We ran SevenNet-0 (machine-learned potential) on FeCo2 (space group C2/m) and found that its cell volume (12 atoms) is 128.5 Å³.
We ran r²SCAN+rVV10 on C8H19ClGaN (space group P-1) and found that its volume of the conventional unit cell is 520.2 Å³, its number of formula units Z is 2 and its volume per atom is 8.670 Å³.
We ran DFT (r2SCAN) on Ba2Pd4Sn3Bi (space group P-4m2, tetragonal) and found that its unit cell volume (Z = 1) is 250.8 Å³.
We ran AM05 on OsSe2 (space group Pa-3, cubic) and found that its unit cell volume (12 atoms) is 208.3 Å³.